compound	symmetry	system	method	remark	result
HgZn₂Te₃	P3m1	strained +1.2% in shear between [1-100] and [11-20]	DFT (LDA)	doubtful: the gap is so narrow that the bands may be crossed or inverted	theoretical band gap 0.03 eV
ordered Cd₀.₂Zn₀.₈S	Cmc2₁	-	DFT (r2SCAN)	-	net moment 0.00 μB/atom
HgPdO2	P21/c	-	r²SCAN+rVV10	-	net moment 0.00 μB/atom
CoNiCu₄	P4/mmm	-	DFT (PBEsol)	-	volume 11.0 Å³/atom
Ni₅SiAs	P4/mmm	-	optB86b-vdW	-	theoretical band gap 0.00 eV
CsIn₂WF₈	P-1	-	hybrid DFT (HSE06)	-	sizes of the largest moments within atomic spheres (W) 0.89 μB
LaYCu₂O₂Se₂	P4mm	p-type transport	HSE06 + spin-orbit coupling	-	highest power factor over relaxation time (with a coefficient of at least 100 microvolt per K, 300 K) 7.3 ×10¹⁰ W/(m K² s)
amorphous Al₂Ti₂O₇ on SiGe	-	-	DFT (r2SCAN)	a learned potential made the glass; this method failed its lab check	insulator density 3.139 g/cm³; insulator's optical permittivity 3.646
Ag₂ZnCoF₆	P2₁/c	-	r²SCAN+U shifted to the HSE06 gap	-	refractive index at long wavelengths 1.67; electronic permittivity 2.78; refractive index at 589 nm 1.69; birefringence at long wavelengths 0.003; birefringence at 589 nm 0.003; Abbe number 42
Ti₃V₂Mo	Cmmm	-	PET-OMat-S (machine-learned potential)	not the ground state	highest zone-centre vibration of the computed cell 251.5 cm⁻¹
PtAsS	P2₁3	-	DFT (r2SCAN)	-	states at the Fermi level per eV per atom of its element (Pt 5d) 0.68; states at the Fermi level per eV per atom of its element (As 4s) 0.15; states at the Fermi level per eV per atom of its element (As 4p) 0.22; states at the Fermi level per eV per atom of its element (S 3p) 0.45
Sc₅Al	Cmmm	-	DFT (r2SCAN)	-	shear modulus 41.2 GPa; Young's modulus 101 GPa; Poisson ratio 0.23; density 3.03 g/cm³; hydrostatic bulk modulus 62.4 GPa; universal anisotropy index 0.84